Within vdW-DF-C09, SrCd6Zn4 in P-6m2 is found to have a unit cell volume (11 atoms) of 223.4 Å³. MoWCo6 in Cmmm was studied in EAM (force field), where its volume of the unit cell equals 196.2 Å³, its number of formula units Z equals 2 and its volume per atom equals 12.26 Å³. Within DFT-PBEsol, MgHg2Se3 in C2 is found to have a volume of the conventional unit cell (Z = 2) of 292.1 Å³. Within BLYP, Pd3FeCu2 in P4/mmm is found to have a unit-cell volume (Z = 1) of 87.82 Å³ and a volume per atom of 14.64 Å³. K3ZnF6 in P-1 was studied in SOGGA, where its unit cell volume (Z = 1) equals 163.8 Å³. Within DFT (r2SCAN), Mg2Hg2SSeTe2 in Cmm2 is found to have a conventional cell volume of 481.1 Å³ and a number of formula units Z of 2. Within DFT (r2SCAN), Mg4Mn3Ga3 in Pmma is found to have a cell volume of 352.6 Å³ and a number of formula units Z of 2. Within DFT-PBEsol, face-centered cubic platinum is found to have a unit cell volume (4 atoms) of 60.16 Å³. Within r²SCAN+U, NiFeOF3 in Pmn2_1 is found to have a unit cell volume of 143.5 Å³, a number of atoms in the cell of 12 and a volume per atom of 11.96 Å³. Mg2Zr2PdPtIn2 in P-4m2 was studied in SCAN+rVV10, where its unit-cell volume equals 149.6 Å³ and its number of formula units Z equals 1. MgVSi2O6 in R3 was studied in r²SCAN+U, where its volume of the conventional unit cell (hexagonal axes) equals 270.9 Å³ and its number of formula units Z equals 3. Within r²SCAN+rVV10, FeMoO4Cl in P4/nmm (remark: not the ground state) is found to have a unit cell volume of 232.3 Å³, a number of atoms in the cell of 14 and a volume per atom of 16.59 Å³. TiCr2Po4 in C2/m was studied in DFT (r2SCAN), where its unit cell volume equals 390.6 Å³ and its number of atoms in the cell equals 14. zinc nitride fluoride in Pna2_1 was studied in DFT (r2SCAN), where its unit cell volume (Z = 4) equals 212.0 Å³. Within DFT-PBEsol, Ni5Ir in C2/m is found to have a unit cell volume (12 atoms) of 132.8 Å³ and a volume per atom of 11.07 Å³. Within SOGGA11, MnPtCoSn in F-43m is found to have a unit cell volume (16 atoms) of 252.5 Å³. LaAlNb2O8 in P2 was studied in DFT (r2SCAN), where its cell volume (Z = 1) equals 144.7 Å³. Within hybrid DFT (HSE06), KBa2O6I in R-3 is found to have a unit cell volume (hexagonal axes) of 489.7 Å³ and a number of atoms in the cell of 30. Within vdW-DF-C09, InAl7P5As3 in Cm is found to have a volume of the unit cell of 716.9 Å³, a number of atoms in the cell of 32 and a volume per atom of 22.40 Å³. CdPd5Zn2 in P4_2/mmc was studied in MACE-MPA-0 (machine-learned potential), where its volume of the unit cell (Z = 2) equals 249.7 Å³. La2Ni4InSi3 in P-4m2 was studied in MACE-MPA-0 (machine-learned potential), where its unit cell volume equals 173.9 Å³ and its number of formula units Z equals 1. Within PET-MAD-S 1.6 (machine-learned potential), rocksalt lithium chloride is found to have a unit cell volume (Z = 4) of 134.2 Å³. Within r²SCAN+U, UTa3O10 in Fddd is found to have a unit-cell volume of 1514 Å³ and a number of formula units Z of 8. Within DFT-PBEsol, Cu2Ag in C2/m is found to have a cell volume (12 atoms) of 158.8 Å³.